First-principles data

| Formula | Symmetry | Case | Functional | Result |
|---|---|---|---|---|
| MgBeSn2P4 | I-4 | - | AMSET without the carriers' screening of phonons (r2SCAN's bands fitted to HSE06's, with spin-orbit coupling) | μp at 600 K from AMSET 53 cm2/V·s; (S²σ)_max for hole doping (AMSET, T = 600 K) 37.8 μW/(cm K²); S (AMSET, p = 10¹⁹ cm⁻³, T = 600 K) 426 μV K⁻¹; peak p-type ZT at 600 K with an assumed lattice thermal conductivity 1.03; AMSET-calculated p-type mobility at 600 K along the axis with the second-highest mobility 55 cm2/V·s; hole POP scattering rate at 600 K (undoped crystal) 52.6 per ps |
| Ba2AgInO4 | P4/mbm | temperature: 600, bands: hse06, carriers: holes, doping: 19 | AMSET without the carriers' screening of phonons (r2SCAN's bands fitted to HSE06's, with spin-orbit coupling) | μp at 600 K from AMSET 4 cm2/V·s; AMSET-calculated p-type mobility at 600 K along the axis with the second-highest mobility 6 cm2/V·s; relative contribution of polar optical phonons to hole scattering in the pure crystal at 600 K 98 %; hole POP scattering rate at 600 K (undoped crystal) 555.2 per ps; μh (p = 10¹⁹ cm⁻³, 600 K, AMSET) 4 cm2/V·s; p-type conductivity at p = 10¹⁹ cm⁻³ and 600 K (AMSET) 6 S/cm |